Simulation summary

* CaCu2Si2 (space group P4/nmm): DFT (r2SCAN) unit cell volume (10 atoms) 159.6 Å³, volume per atom 15.96 Å³
* InAl2PSb2 (space group Cm, No. 8): hybrid DFT (HSE06) unit cell volume (Z = 2) 335.5 Å³, volume per atom 27.95 Å³
* Cs3RbAu4 (space group P-3m1, No. 164): DFT (r2SCAN) unit cell volume (8 atoms) 369.6 Å³, volume per atom 46.20 Å³
* Sr4AgAsSeS2 (space group P6_3/mmc, No. 194): hybrid DFT (HSE06) unit cell volume 497.7 Å³, number of atoms in the cell 18
* Ba4ZnCuF12 (space group C2/m, No. 12): SevenNet-l3i5 (machine-learned potential) unit cell volume 574.6 Å³, number of atoms in the cell 36, volume per atom 15.96 Å³
* PtAl2 (space group I4/mmm, No. 139): PET-OMat-S (machine-learned potential) unit cell volume (Z = 2) 91.90 Å³, volume per atom 15.32 Å³
* Ba3ZrSn2O9 (space group P4/mmm, No. 123): rigid-ion Morse (force field) unit cell volume (Z = 1) 214.6 Å³
* NdPt2 (space group Fd-3m, No. 227): PBE0 unit cell volume (24 atoms) 463.7 Å³
* YLuCu2C2 (space group Fmmm, No. 69): hybrid DFT (HSE06) unit cell volume 745.4 Å³, number of formula units Z 8, volume per atom 15.53 Å³
* CsHSe (space group P2_1/m, No. 11): MACE-MPA-0 (machine-learned potential) (remark: doubtful: it relaxed to a cell whose proportions differ from the given one's by over 8%) unit cell volume (6 atoms) 197.4 Å³, volume per atom 32.90 Å³
* face-centered cubic Rb: PET-OMat-S (machine-learned potential) unit cell volume (4 atoms) 365.5 Å³, volume per atom 91.39 Å³
* ZrTa2Rh9 (space group P-3m1, No. 164): DFT (r2SCAN) unit cell volume 175.9 Å³, number of atoms in the cell 12, volume per atom 14.66 Å³
* InGaSe2 (space group P4/mmm, No. 123): DFT (PBEsol) unit cell volume 92.91 Å³, number of formula units Z 1, volume per atom 23.23 Å³
* Tl2LiMnH6 (space group P-3m1, No. 164): hybrid DFT (HSE06) unit cell volume 132.4 Å³, number of atoms in the cell 10, volume per atom 13.24 Å³
* KAuC2N2 (space group R-3m, No. 166): hybrid DFT (HSE06) (remark: doubtful: two programs disagree under PBEsol) unit cell volume (hexagonal axes) 446.9 Å³, number of formula units Z 3
* MgAcSiBr (space group R-3m, No. 166): HSE06+D3(BJ) unit cell volume (hexagonal axes, 24 atoms) 699.3 Å³